Calculated properties

At the ensemble Monte Carlo (on r2SCAN's valleys corrected by HSE06) level, RbKSi6As6 (Cm) shows a maximum of the electron velocity–field curve of 0.75 10⁷ cm/s, a field strength at which the electron drift velocity rises to 90% of its maximum of 150 kV/cm, a Monte Carlo electron mobility along the field of 71 cm²/(V s), an average energy per electron in an electric field of 100 kV/cm of 0.075 eV, a mean electron velocity over the first 50 nm of travel (E = 100 kV/cm) of 0.53 10⁷ cm/s and an electron drift velocity under an applied field of 100 kV/cm of 0.54 10⁷ cm/s.